triclinic C16H32N8O4PtS4 [#2] | r²SCAN+rVV10 | energy above hull (E_hull): 168 meV atom⁻¹ | cohesive energy (E_coh): 4.35 eV per atom | mass per unit volume: 1.96 g/cm3 | formation energy with SOC: -0.249 eV per atom
monoclinic CoRuSb4 [#10] | r²SCAN | energy above hull (E_hull): 31 meV atom⁻¹ | cohesive energy (E_coh): 3.71 eV per atom | mass per unit volume: 8.62 g/cm3 | formation energy with SOC: -0.172 eV per atom
Ba2CuAgAs2 [P-6m2] | r²SCAN+rVV10 | energy above hull (E_hull): 22 meV atom⁻¹ | cohesive energy (E_coh): 3.89 eV per atom | mass per unit volume: 6.31 g/cm3
tetragonal NaP7 [#142] | r²SCAN | energy above hull (E_hull): 0.0 meV atom⁻¹ | cohesive energy (E_coh): 3.31 eV per atom | mass per unit volume: 2.08 g/cm3
triclinic K2InVCl6 [#2] | r²SCAN+U+rVV10 | energy above hull (E_hull): 113 meV atom⁻¹ | mass per unit volume: 2.74 g/cm3
rhombohedral Li6NpO6 [#166] | r²SCAN | energy above hull (E_hull): 0.0 meV atom⁻¹ | cohesive energy (E_coh): 4.87 eV per atom | mass per unit volume: 4.24 g/cm3 | formation energy with SOC: -2.518 eV per atom
Ca3BCNBr2 [Pnma] | r²SCAN | energy above hull (E_hull): 0.0 meV atom⁻¹ | cohesive energy (E_coh): 4.85 eV per atom | mass per unit volume: 3.28 g/cm3
Rb2UPuO6 [Fm-3m] | r²SCAN | energy above hull (E_hull): 50 meV atom⁻¹ | cohesive energy (E_coh): 5.74 eV per atom | mass per unit volume: 7.64 g/cm3 | formation energy with SOC: -3.054 eV per atom
orthorhombic BaCu2HfS4 [#23] | r²SCAN | energy above hull (E_hull): 83 meV atom⁻¹ | cohesive energy (E_coh): 4.84 eV per atom | mass per unit volume: 4.93 g/cm3 | formation energy with SOC: -1.340 eV per atom
monoclinic RbPuO3Cl [#11] | r²SCAN+U | energy above hull (E_hull): 84 meV atom⁻¹ | mass per unit volume: 5.44 g/cm3
trigonal Li6CaAmO6 [#163] | r²SCAN | energy above hull (E_hull): 39 meV atom⁻¹ | cohesive energy (E_coh): 4.56 eV per atom | mass per unit volume: 4.58 g/cm3 | formation energy with SOC: -2.381 eV per atom
tetragonal Sr3Mn2O6 [#139] | r²SCAN+U | energy above hull (E_hull): 27 meV atom⁻¹ | mass per unit volume: 5.26 g/cm3
Ce4PuO10 [I4/mmm] | r²SCAN+U | energy above hull (E_hull): 1 meV atom⁻¹ | mass per unit volume: 7.99 g/cm3
TlMoF4 [C2/c] | r²SCAN+U | energy above hull (E_hull): 0.0 meV atom⁻¹ | mass per unit volume: 6.33 g/cm3 | formation energy with SOC: -2.515 eV per atom
tetragonal BaSr2MnO5 [#140] | r²SCAN+U | energy above hull (E_hull): 75 meV atom⁻¹ | mass per unit volume: 5.36 g/cm3
cubic K3IrH6 [#225] | r²SCAN | energy above hull (E_hull): 0.0 meV atom⁻¹ | cohesive energy (E_coh): 2.84 eV per atom | mass per unit volume: 3.62 g/cm3 | formation energy with SOC: -0.466 eV per atom